Calculated properties

r2SCAN+rVV10 run on Cs1 Ge1 S3 Y1 (#11) finished: effective mass of electrons = 0.53 mₑ
r2SCAN+rVV10 run on Cl6 Cs2 Rb1 Zr1 (#166) finished: effective mass of electrons = 2.60 mₑ